- LuScSe2BrCl (space group Pmm2, #25): HSE06+D3 cell volume V 169.0 Å³, number of atoms in the cell 6
- intermetallic Pd2Au (space group C2/c, #15): r²SCAN cell volume V 190.0 Å³, number of atoms in the cell 12
- intermetallic Rh3AgCu2Al2 (space group Pmmm, #47): r²SCAN cell volume V 107.0 Å³, number of atoms in the cell 8, volume per atom 13.37 Å³
- AcAgSeO6 (space group P312): rMS-RPBEl cell volume V 130.0 Å³, number of formula units Z 1
- K4Mo2O7(O2) (space group Cm, #8): r2SCAN+rVV10 cell volume V 499.5 Å³, number of atoms in the cell 30
- rubidium nickel selenide Rb2NiSe3 (space group P21/m, #11): r²SCAN cell volume V (Z = 2) 359.3 Å³
- La8Ti7Sb8SiO48 (space group P312, #149): HSE cell volume V 965.5 Å³, number of formula units Z 1, volume per atom 13.41 Å³
- tantalum niobium carbide TaNbC2 (space group R-3m, #166): GGA-PBE cell volume V (hexagonal axes) 134.9 Å³, number of atoms in the cell 12
- intermetallic ZrNiAl (space group P-62m, #189): PET-OMat-S (machine-learned potential) cell volume V 144.1 Å³, number of formula units Z 3
- cesium lead neptunium sulfide Cs2PbNpS4 (space group P2/m, #10): r2SCAN+rVV10 cell volume V (Z = 1) 244.7 Å³
- beryllium gallium oxide BeGa2O4 (space group P21/m, #11): MACE-MPA-0 (machine-learned potential) cell volume V 162.7 Å³, number of formula units Z 2, volume per atom 11.62 Å³
- InGa5P3Sb3 (space group P3m1, #156): optPBE-vdW cell volume V 319.5 Å³, number of formula units Z 1, volume per atom 26.63 Å³
- CuFeOSe (space group P3m1, #156): GGA-PBE (remark: not the ground state) cell volume V (Z = 1) 62.80 Å³
- V2CrRuN4 (space group P3m1): GGA-PBEsol cell volume V 68.12 Å³, number of atoms in the cell 8
- Pd4GeSi3 (space group R3, #146): SevenNet-0 (machine-learned potential) cell volume V (hexagonal axes) 359.1 Å³, number of atoms in the cell 24
- rocksalt InSb (space group Fm-3m, #225): PW91 cell volume V 232.6 Å³, number of formula units Z 4
- PbSb2F14 (space group P-1): r2SCAN+rVV10 cell volume V 270.3 Å³, number of formula units Z 1
- lanthanum nickel antimonide LaNiSb (space group F-43m, #216): r²SCAN cell volume V (Z = 4) 287.4 Å³
- Ca2O2BrCl2 (space group C2/m, #12): GGA-PBEsol cell volume V 292.5 Å³, number of formula units Z 2
- intermetallic NaZnAl (space group Imma, #74): r²SCAN cell volume V (Z = 4) 229.4 Å³
- lanthanum rhodium antimonide LaRhSb (space group P63/mmc, #194): r2SCAN+rVV10 cell volume V (6 atoms) 148.7 Å³
- Ni3ReTe8 (space group P-3m1): r²SCAN cell volume V (Z = 1) 293.6 Å³, volume per atom 24.47 Å³
- intermetallic LaZn3 (space group Pmmn, #59): r2SCAN+SOC cell volume V (8 atoms) 166.0 Å³
- rubidium lithium cobalt chloride Rb2LiCoCl6 (space group P-3m1, #164): r²SCAN cell volume V (10 atoms) 247.2 Å³